Simulation summary

Cs2(O2)F6 (space group P1, #1) by r2SCAN shifted to the HSE06 gap -> onset of direct absorption at 1 per μm 2.85 eV, computed onset above band gap 0.01 eV, onset of direct absorption at 10 per μm 2.96 eV, direct absorption at 589 nm 0.00 per μm, efficiency of an ideal solar cell 0.5 μm thick by direct absorption 6.3 %
La(CN2)Cl (space group P2_1/m, #11), H_i defect by HSE06 -> transition level above valence band (+1/-1) 3.07 eV, transition level below conduction band (+1/-1) 1.59 eV
RuAg2Cu3 (space group P3m1, #156), +1.2% equibiaxial strain in (0001) by r2SCAN-L -> computed band gap 0.00 eV
SrSiTeO6 (space group P312, #149), calculated at 300 K by r2SCAN -> lattice thermal conductivity 11 W/(m K), isotopically pure lattice thermal conductivity 11 W/(m K), lattice thermal conductivity in 100 nm grains 7.0 W/(m K), lattice thermal diffusivity 4.8 mm²/s, isochoric heat capacity 2.22 MJ/(m³ K), heat capacity weighted anharmonic linewidth percent of frequency 0.94
Ti6Ni5Rh (space group C2/m, #12) by r2SCAN -> volume 13.6 Å³/atom
ZrTeS4 (space group C2/m) by r2SCAN+rVV10 shifted to the HSE06 gap -> computed onset above band gap 0.23 eV, onset of direct absorption at 10 per μm 1.84 eV, efficiency of an ideal solar cell 0.5 μm thick by direct absorption 27.4 %
ScMgSn (space group I4/mmm, #139) by r2SCAN -> density 4.54 g/cm³, energy above competing phases -20 meV/atom, cohesive energy 3.53 eV/atom, states at Fermi level 0.32 per eV per atom
C10H8N2S (space group P-1, #2) by r2SCAN+rVV10 -> electron mass (at 6° from the normal to the ab plane) 2.1 m_e, electron mass (at 19° from [1−10]) 3.3 m_e, electron mass (at 5° from [110]) 9.1 m_e
K2NaSbSeS3 (space group Pnma, #62) by r2SCAN -> electronic permittivity by r2SCAN 4.00
AuAg14Zn (space group Amm2, #38), V_Ag (q = 0) defect (site 5 of 7), 32-site supercell by r2SCAN -> density of states within about 0.4 eV of the Fermi level 0.233 states/eV per atom
monoclinic HfO2 (space group P21/c), Ba on Hf's site next to Zr on Hf's site by HSE06 (remark: the host may rearrange around Ba_Hf–Zr_Hf(0)) -> transition level above valence band (0/-2) 1.57 eV, transition level below conduction band (0/-2) 4.12 eV
Cu4Pt3O8 (space group R-3m), temperature: 600, bands: hse06, carriers: holes, doping: 19 by AMSET without the carriers' screening of phonons (r2SCAN's bands fitted to HSE06's, with spin-orbit coupling) -> mobility of holes at 600 K by AMSET 2 cm²/(V s), mobility of holes at 600 K by AMSET along the second-best axis 2 cm²/(V s), share of polar phonons in the pure crystal's scattering of holes at 600 K 98 %, rate at which polar phonons scatter holes in the pure crystal at 600 K 509.4 per ps, mobility with 10¹⁹ holes per cm³ at 600 K by AMSET 2 cm²/(V s), conductivity with 10¹⁹ holes per cm³ at 600 K by AMSET 3 S/cm
Ni(BF4)F (space group P4/n, #85) by r2SCAN+U+rVV10 -> volume 10.6 Å³/atom
Sc2GeS (space group R-3m, #166) by r2SCAN -> shear modulus 52 GPa, Young's modulus 129 GPa
face-centered cubic Ag(111)/trigonal BaSb2O6(10-11) junction by r2SCAN+rVV10 (remark: this method failed a lab check: work of separation) -> work of separation 0.869 J/m²
AgCu2TiS4 (space group I-42m, #121) by r2SCAN -> field gradient Vzz (Ti) -3.45 ×10²¹ V/m², field gradient's asymmetry (Ti) 0.00, quadrupole coupling size (Ti) 20.6 MHz, highest NQR line (Ti) 4.42 MHz, field gradient Vzz (S) -3.76 ×10²¹ V/m², field gradient's asymmetry (S) 0.05